Calculated properties

Compound & Space group & Method & Hole effective mass at 4° from the c axis [m₀] & Hole mass along the b-axis [m₀] & m$_{h}$ at 4° to the (100) plane normal [m₀] \\
\hline
KNaSnS$_{2}$ (potassium sodium tin sulfide) & #12 & r2SCAN+rVV10 & 1.9 & 3.9 & 12 \\